With r²SCAN, we obtain for a dilute Bi solute in Ni7PtSi8 (P-1) a heat of solution of Bi of 2.26 eV, a heat of solution of Bi at saturation of 2.26 eV and a change of volume by one atom of Bi of 13.4 Å³.